- HfPuRb$_2$Te$_4$ (#10): r²SCAN+rVV10 energy above hull (E$_{hull}$) 33 meV atom⁻¹, atomization energy per atom 4.00 eV atom⁻¹, density of states at the Fermi level 0.49 per eV per atom, bare Sommerfeld coefficient 9.20 mJ/(mol K²), ρ 6.47 g/cc, formation enthalpy with spin-orbit coupling -1.219 eV atom⁻¹
- Ba$_2$Mg$_6$PdZn (#225): r2SCAN energy above hull (E$_{hull}$) 55 meV atom⁻¹, atomization energy per atom 2.18 eV atom⁻¹, density of states at the Fermi level 0.33 per eV per atom, bare Sommerfeld coefficient 7.7 mJ/(mol K²), ρ 3.48 g/cc
- MgSb (Pnma): r²SCAN+rVV10 energy above hull (E$_{hull}$) 96 meV atom⁻¹, atomization energy per atom 2.62 eV atom⁻¹, density of states at the Fermi level 0.19 per eV per atom, bare Sommerfeld coefficient 0.92 mJ/(mol K²), ρ 4.39 g/cc, formation enthalpy with spin-orbit coupling -0.315 eV atom⁻¹
- Co$_2$GeNi (#139): r2SCAN energy above hull (E$_{hull}$) 109 meV atom⁻¹, atomization energy per atom 4.52 eV atom⁻¹, density of states at the Fermi level 0.74 per eV per atom, bare Sommerfeld coefficient 7.00 mJ/(mol K²), ρ 9.12 g/cc
- AuS$_4$Ti$_2$ (#227): r2SCAN energy above hull (E$_{hull}$) 88 meV atom⁻¹, atomization energy per atom 4.71 eV atom⁻¹, density of states at the Fermi level 0.40 per eV per atom, bare Sommerfeld coefficient 6.65 mJ/(mol K²), ρ 5.18 g/cc, formation enthalpy with spin-orbit coupling -1.194 eV atom⁻¹
- Hf$_4$Mn$_5$V$_3$ (#38): r2SCAN energy above hull (E$_{hull}$) 15 meV atom⁻¹, atomization energy per atom 4.81 eV atom⁻¹, density of states at the Fermi level 0.55 per eV per atom, bare Sommerfeld coefficient 15.6 mJ/(mol K²), ρ 10.05 g/cc, formation enthalpy with spin-orbit coupling -0.178 eV atom⁻¹
- CuGeNiSr (#160): r2SCAN energy above hull (E$_{hull}$) 63 meV atom⁻¹, atomization energy per atom 3.91 eV atom⁻¹, density of states at the Fermi level 0.46 per eV per atom, bare Sommerfeld coefficient 4.36 mJ/(mol K²), ρ 5.96 g/cc
- KZn13 (Fm-3c): r2SCAN energy above hull (E$_{hull}$) 0.0 meV atom⁻¹, atomization energy per atom 1.53 eV atom⁻¹, density of states at the Fermi level 0.12 per eV per atom, bare Sommerfeld coefficient 4.1 mJ/(mol K²), ρ 6.59 g/cc